First-principles data

crystal	space group	functional	result
CoW	Pmma	PET-OMat-S (machine-learned potential)	unit-cell volume (4 atoms) 52.61 Å³
InPdY	P-62m	OFR2	unit-cell volume (Z = 3) 191.2 Å³; volume per atom 21.24 Å³
KSrBr3	Cmcm	r²SCAN+rVV10	unit-cell volume 687.9 Å³; number of atoms in the cell 20
Ti3Po2O10	P-1	hybrid DFT (HSE06)	unit-cell volume (60 atoms) 706.2 Å³
Hg2Th	P63/mmc	DFT (PBEsol)	unit-cell volume (6 atoms) 149.4 Å³
indium antimonide (InSb)	P63/mmc	DFT (PBEsol)	unit-cell volume 111.1 Å³; number of atoms in the cell 4; volume per atom 27.78 Å³
H2NbSbO6	R-3	SevenNet-0 (machine-learned potential)	unit-cell volume (hexagonal axes, 30 atoms) 275.7 Å³; volume per atom 9.190 Å³
LuTlGeS3	P21/m	r²SCAN+rVV10	unit-cell volume (12 atoms) 304.3 Å³; volume per atom 25.36 Å³
Mn7LaO12	C2/m	r²SCAN+U	unit-cell volume (Z = 2) 420.4 Å³
MnSTe	Pca21	MACE-MPA-0 (machine-learned potential)	unit-cell volume 245.5 Å³; number of atoms in the cell 12
Sc2RhZn	P4/mmm	hybrid DFT (HSE06)	unit-cell volume 70.56 Å³; number of formula units Z 1
Cu2GeSe2S	Cc	r²SCAN+rVV10	unit-cell volume 482.4 Å³; number of formula units Z 4
La2IrI2	P-3m1	r²SCAN+rVV10	unit-cell volume 172.9 Å³; number of formula units Z 1; volume per atom 34.58 Å³
ZnNi3Y2Ge4	P-4m2	DFT (PBEsol)	unit-cell volume (10 atoms) 159.2 Å³
Mo5Nb2Ta	I4/mmm	DFT (PBEsol)	unit-cell volume 256.9 Å³; number of formula units Z 2
SnPt6Rh2	P42/mnm	DFT (r2SCAN)	unit-cell volume (18 atoms) 276.1 Å³; volume per atom 15.34 Å³
rock-salt tin selenide	-	PBEsol+SOC	unit-cell volume (8 atoms) 210.2 Å³; volume per atom 26.28 Å³
Ti2PTe2	R-3m	DFT (r2SCAN)	unit-cell volume (hexagonal axes, Z = 3) 344.7 Å³
Cu2ZnSiSe2Te2	Fmm2	HSEsol	unit-cell volume 745.1 Å³; number of formula units Z 4
ZnHg3Cd2S6	P3m1	hybrid DFT (HSE06)	unit-cell volume 298.5 Å³; number of atoms in the cell 12
Bi2YNaK2	Ibam	r²SCAN+rVV10	unit-cell volume 918.5 Å³; number of atoms in the cell 24
Au3Ag2	Immm	HSE12	unit-cell volume (10 atoms) 175.7 Å³
Sc2IrNi2Pt	C2/m	PET-OMat-S (machine-learned potential)	unit-cell volume (12 atoms) 184.9 Å³
SrTi2GeO6	P4/mmm	PET-OMat-S (machine-learned potential)	unit-cell volume 120.1 Å³; number of formula units Z 1
PbGeSi4	P3m1	DFT (PBE)	unit-cell volume (Z = 1) 144.3 Å³
BAl2N3	Cmc21	DFT (r2SCAN)	unit-cell volume (Z = 4) 209.2 Å³; volume per atom 8.717 Å³
Ti3Co5Ga3	P3m1	DFT (PBE)	unit-cell volume 144.0 Å³; number of atoms in the cell 11
SnCaTe2	P4/mmm	HSE06+D3	unit-cell volume 122.1 Å³; number of formula units Z 1
beta-strontium bromide	-	DFT (PBEsol)	unit-cell volume 390.9 Å³; number of formula units Z 4
AlGaPSb	R3m	SevenNet-l3i5 (machine-learned potential)	unit-cell volume (hexagonal axes) 304.6 Å³; number of atoms in the cell 12; volume per atom 25.38 Å³
Hg5ZnCd2S2Te6	Cm	Stillinger-Weber (force field)	unit-cell volume (32 atoms) 978.4 Å³
Hf2S3	C2/m	WC	unit-cell volume 383.7 Å³; number of formula units Z 4